r2SCAN+rVV10 gives La<sub>2</sub>PtSe<sub>4</sub> (P2<sub>1</sub>/c) a magnetic moment of 0.00 μB/formula unit.
r2SCAN+U predicts that Mn<sub>4</sub>O<sub>3</sub>(SO<sub>4</sub>) (P1) has a net magnetic moment of 0.00 μB/formula unit.
r²SCAN predicts that MoRu<sub>2</sub> (C2/m) has a net moment per formula unit of 0.00 μB.
GGA-PBE gives MnGaSi (P4/nmm) a total magnetic moment per formula unit of 1.60 μB.
r²SCAN predicts that CaCo<sub>4</sub>Sb<sub>12</sub> (Im-3) has a magnetic moment of 1.74 μB per formula unit.
r²SCAN gives ZnAl2GeN4 (Pmn21) a total magnetic moment of 0.00 μB per formula unit.
r²SCAN predicts that erbium iron nitride (ErFe3N4) (P2_1, #4) (remark: 4f moments left out) has a total magnetic moment per formula unit of 0.00 μB.
r²SCAN gives CaNi<sub>4</sub>As<sub>3</sub> (Pnma) a magnetic moment of 0.00 μB per formula unit.
r²SCAN predicts that ZrIrSn (P-62m) has a total magnetic moment per formula unit of 0.00 μB.
WC predicts that L10 CoPt (P4/mmm) has a net moment per formula unit of 2.21 μB.
r²SCAN predicts that Na2Zn3SnAs4 (Cm) has a magnetic moment of 0.00 μB/formula unit.
r2SCAN+rVV10 predicts that Sm<sub>2</sub>O<sub>2</sub>Te (I4/mmm) (remark: 4f moments left out) has a total magnetic moment of 0.00 μB/formula unit.
r2SCAN+rVV10 predicts that Tl<sub>2</sub>MnSnTe<sub>4</sub> (I-42m) has a magnetic moment of 0.00 μB/formula unit.
r2SCAN+rVV10 predicts that Cs2PbC14Bi6 (P6/m) has a magnetic moment of 0.00 μB per formula unit.
r²SCAN gives RuNbO<sub>4</sub> (Cmmm) (remark: the magnetic order is undecided) a net magnetic moment of 1.19 μB per formula unit.
r²SCAN gives Rb<sub>2</sub>TlInSe<sub>4</sub> (I-42m) a net magnetic moment of 0.00 μB per formula unit.
r2SCAN+rVV10 gives SnIBr (Pnma) a total magnetization of 0.00 μB per formula unit.
GGA-PBE gives Li<sub>2</sub>MgAl (F-43m) a total magnetic moment of 0.00 μB/formula unit.
DFT-LDA predicts that Co<sub>3</sub>Al (P-3m1) has a total magnetic moment of 0.00 μB per formula unit.
r2SCAN+rVV10 gives V2NbWTe8 (Pmm2) (remark: another spin order may be lower) a total spin moment per formula unit of 1.71 μB.
r²SCAN predicts that Cu<sub>2</sub>Au<sub>6</sub>Ga (P4<sub>2</sub>/mnm) has a total magnetization of 0.00 μB per formula unit.
r2SCAN+rVV10 predicts that CsLi<sub>2</sub>Bi (Pmmn) has a total magnetic moment per formula unit of 0.00 μB.
r²SCAN gives ZnBe(CN<sub>2</sub>)<sub>2</sub> (I-42d) a magnetic moment of 0.00 μB/formula unit.
r2SCAN+rVV10 predicts that Th<sub>3</sub>Co<sub>3</sub>Sb<sub>4</sub> (I-43d) has a net magnetic moment of 3.0 μB/formula unit.